Computed values

Q: What does r2SCAN give for SrCoRhGe2 (space group I-4m2)?
A: The size of the Co NMR quadrupolar coupling CQ is 29.8 MHz, the Co NQR frequency ν_NQR (highest line) is 6.38 MHz, the EFG Vzz (Rh) is -0.95 ×10²¹ V/m², the EFG asymmetry parameter η at the Rh site is 0.36, the EFG Vzz (Ge) is 7.42 ×10²¹ V/m² and the EFG asymmetry parameter η at the Ge site is 0.13.

Task: estimate the r2SCAN+rVV10 result for CaLa2N (space group P-3m1).
Answer: size of the La NMR quadrupolar coupling CQ 13.2 MHz, La NQR frequency ν_NQR (highest line) 2.84 MHz, EFG Vzz (N) 0.10 ×10²¹ V/m², EFG asymmetry parameter η at the N site 0.00, size of the N NMR quadrupolar coupling CQ 0.048 MHz and N NQR frequency ν_NQR (highest line) 0.036 MHz

Task: estimate the r2SCAN result for BaSrGdNbO6 (space group P-1).
Answer: size of the Sr NMR quadrupolar coupling CQ 50.2 MHz and Sr NQR frequency ν_NQR (highest line) 8.29 MHz

Q: What does r2SCAN give for Ba3Ru(CN)3 (space group P63/m)?
A: The size of the Ru NMR quadrupolar coupling CQ is 302 MHz, the Ru NQR frequency ν_NQR (highest line) is 90.6 MHz, the EFG Vzz (C) is -5.23 ×10²¹ V/m², the EFG asymmetry parameter η at the C site is 0.03, the EFG Vzz (N) is -4.05 ×10²¹ V/m² and the EFG asymmetry parameter η at the N site is 0.18.